Computed values

Calculations on TaWAs2 (space group P-6m2) with DFT-r2SCAN yield a net moment of 0.00 μB per atom.
Calculations on LiCuZnTe2 (space group P-4m2) with HSEsol yield a net moment of 0.00 μB per atom.
With r2SCAN+rVV10, we obtain for MgCd2I6 (space group P-31m) a net moment of 0.00 μB per atom.
Calculations on intermetallic TiCu (space group P4/mmm, tetragonal) (in the MoCu lattice) with vdW-DF-cx yield a net moment of 0.00 μB per atom.
With r2SCAN+rVV10, we obtain for ZnBe2Br6 (zinc beryllium bromide) (space group Pmm2, orthorhombic) a net moment of 0.00 μB per atom.
With DFT-PBEsol, we obtain for Lu2Ir2B (space group Immm) a net moment of 0.00 μB per atom.
Calculations on Li4FeCl6F (space group F-43m, cubic) with r2SCAN+U yield a net moment of 0.00 μB per atom.
Calculations on ScAs2O4Cl (space group Amm2, orthorhombic) with DFT-r2SCAN yield a net moment of 0.00 μB per atom.